Calculated properties

At the HISS level, A15 V3As (space group Pm-3n, cubic) shows a unit cell volume (8 atoms) of 101.1 Å³ and a volume per atom of 12.64 Å³. At the PBEsol level, KLaHf2O6 (space group P4/mmm) shows a unit cell volume of 135.8 Å³, a number of atoms in the cell of 10 and a volume per atom of 13.58 Å³. At the PET-MAD-S 1.6 (machine-learned potential) level, CrB-type zirconium monosilicide shows a unit cell volume of 141.5 Å³, a number of formula units Z of 4 and a volume per atom of 17.69 Å³. At the PET-OMAD-S (machine-learned potential) level, MgCdAsCl (space group P3m1, trigonal) shows a unit cell volume (4 atoms) of 110.3 Å³. According to r²SCAN+rVV10, K2MoCl4 (space group P4/mmm, tetragonal) has a unit cell volume of 393.7 Å³, a number of atoms in the cell of 14 and a volume per atom of 28.12 Å³. At the vdW-DF2 level, NiCl3 (space group R-3c) shows a unit cell volume (hexagonal axes) of 504.5 Å³ and a number of atoms in the cell of 24. According to r²SCAN, LaAuO2 (space group P63/mmc, hexagonal) has a unit cell volume (8 atoms) of 155.0 Å³. According to HISS, WPtCd (space group P4/nmm) has a unit cell volume (6 atoms) of 100.0 Å³ and a volume per atom of 16.67 Å³.